Simulation summary

According to MACE-MPA-0 (machine-learned potential), Na3Tl2InO6 (space group C2/m) has a unit cell volume (24 atoms) of 328.4 Å³.
According to PBEsol, Rb2PtSe2 (space group Immm) has a unit cell volume of 285.9 Å³ and a number of atoms in the cell of 10.
According to r2SCAN, C15 ZrZn2 (space group Fd-3m) has a unit cell volume of 395.8 Å³, a number of formula units Z of 8 and a volume per atom of 16.49 Å³.
According to PBEsol, CdAl4As4S (space group R3m) has a unit cell volume (hexagonal axes, Z = 3) of 693.7 Å³.
At the r2SCAN level, Ho2Th (space group P-3m1) shows a unit cell volume (Z = 1) of 94.11 Å³ and a volume per atom of 31.37 Å³.
At the r2SCAN level, CaIrAl3 (space group I4mm) shows a unit cell volume (10 atoms) of 194.9 Å³.
At the r²SCAN+rVV10 level, CuPtSe2 (space group P-3m1) shows a unit cell volume (Z = 1) of 70.68 Å³.
According to SevenNet-0 (machine-learned potential), CaPdCl5 (space group C2/c) has a unit cell volume of 764.8 Å³ and a number of formula units Z of 4.
At the MS0 level, ordered MgSe0.6Te0.4 (space group Imm2) shows a unit cell volume of 583.7 Å³, a number of atoms in the cell of 20 and a volume per atom of 29.18 Å³.
According to r²SCAN+rVV10, AgIn3As2S2 (space group P-4m2) has a unit cell volume (Z = 1) of 209.2 Å³.
According to r2SCAN, Gd4SiO4(AsO4)3 (space group P-4m2) has a unit cell volume (Z = 1) of 322.6 Å³.
According to SevenNet-0 (machine-learned potential), CaCu2Ge2 (space group I4/mmm) has a unit cell volume of 177.1 Å³, a number of formula units Z of 2 and a volume per atom of 17.71 Å³.
According to vdW-DF-C09, Ca3SeC3 (space group Cmmm) has a unit cell volume (14 atoms) of 288.0 Å³ and a volume per atom of 20.57 Å³.
According to r2SCAN, Co3GeSe5 (space group P2/m) has a unit cell volume (Z = 2) of 300.1 Å³.
According to r2SCAN, CaRh3 (space group C2/m) has a unit cell volume (24 atoms) of 413.0 Å³ and a volume per atom of 17.21 Å³.
According to PBEsol, orthorhombic-I HfO2 has a unit cell volume (24 atoms) of 262.8 Å³.
According to revTPSS, Ti2FeRu (space group Fm-3m) has a unit cell volume of 214.9 Å³ and a number of formula units Z of 4.
According to optPBE-vdW, GaAl2B2N5 (space group Imm2) has a unit cell volume (20 atoms) of 176.9 Å³.
At the r2SCAN level, LuPtAl (space group Pnma) shows a unit cell volume of 224.4 Å³ and a number of formula units Z of 4.
At the HSE06 level, CsGaF4 (space group I41/amd) shows a unit cell volume (24 atoms) of 589.4 Å³ and a volume per atom of 24.56 Å³.
At the PET-OMAD-S (machine-learned potential) level, ordered Ga0.5In0.5Sb (space group P3m1) shows a unit cell volume of 126.2 Å³ and a number of atoms in the cell of 4.
According to PBEsol, MgY3N (space group Pm-3m) has a unit cell volume (Z = 1) of 112.2 Å³.
At the rev-vdW-DF2 level, CsKHfF6 (space group P312) shows a unit cell volume of 208.4 Å³ and a number of atoms in the cell of 9.
At the LDA level, InSbSeTe2 (space group R3m) shows a unit cell volume (hexagonal axes, Z = 3) of 425.2 Å³ and a volume per atom of 28.35 Å³.